Calculated properties

magnesium bismuthate (Bi2MgO6) (#136)
functional: DFT (r2SCAN)
vib. entropy (50 K): 12.6 J/(mol K)
vib. entropy (100 K): 45.9 J/(mol K)
vib. entropy (200 K): 117.9 J/(mol K)
vib. entropy (298 K): 180.9 J/(mol K)
vib. entropy (600 K): 316.8 J/(mol K)
vib. entropy (1000 K): 426.6 J/(mol K)

ordered Hg0.75Cd0.25Te (#31)
functional: r²SCAN+rVV10
vib. entropy (50 K): 29.8 J/(mol K)
vib. entropy (100 K): 55.4 J/(mol K)
vib. entropy (200 K): 87.0 J/(mol K)
vib. entropy (298 K): 106.4 J/(mol K)
vib. entropy (600 K): 140.8 J/(mol K)
vib. entropy (1000 K): 166.2 J/(mol K)

monoclinic lanthanum orthotantalate (LaTaO4)
functional: DFT (r2SCAN)
vib. entropy (50 K): 11.4 J/(mol K)
vib. entropy (100 K): 36.6 J/(mol K)
vib. entropy (200 K): 88.2 J/(mol K)
vib. entropy (298 K): 131.4 J/(mol K)
vib. entropy (600 K): 222.6 J/(mol K)
vib. entropy (1000 K): 295.8 J/(mol K)

CrTeSe4 (#12)
functional: r²SCAN+rVV10
vib. entropy (50 K): 25.8 J/(mol K)
vib. entropy (100 K): 79.2 J/(mol K)
vib. entropy (200 K): 162.6 J/(mol K)
vib. entropy (298 K): 218.4 J/(mol K)
vib. entropy (600 K): 319.8 J/(mol K)
vib. entropy (1000 K): 396.0 J/(mol K)